Simulation summary

trigonal Zn2Hg (space group P-3m1) / DFT (r2SCAN) / total spin moment per formula unit 0.00 μB
trigonal SnVSe4 (space group P3m1) / PBE+D3(BJ) (remark: another spin order may be lower) / total spin moment per formula unit 1.09 μB
rhombohedral BiY2LuO6 (space group R3) / hybrid DFT (HSE06) / total spin moment per formula unit 0.00 μB
monoclinic Cr2MnPbO8 (space group C2/m) / r2SCAN+U / total spin moment per formula unit 0.00 μB